When triclinic C13H12AlCl3N2 (space group P-1, triclinic) is calculated with r²SCAN+rVV10, the C 2p electron count per atom (filled states) is 2.8, the normalized first moment of the occupied C 2p projected density of states about the VBM is -4.41 eV, the Cl 3p electron count per atom (filled states) is 5.5 and the normalized first moment of the occupied Cl 3p projected density of states about the VBM is -2.26 eV.
When tetragonal GaPt6Zr (space group P4/mmm, tetragonal) is calculated with DFT-r2SCAN, the Ga 4p electron count per atom (filled states) is 2.1 and the normalized first moment of the occupied Ga 4p projected density of states about E_F is -4.98 eV.